AgAlTeSe (space group I2_12_12_1)
functional: r²SCAN
electronic contribution to the dielectric constant from r2SCAN: 6.89

Ba4HfTi3O12 (space group I4mm)
functional: r²SCAN
electronic contribution to the dielectric constant from r2SCAN: 5.25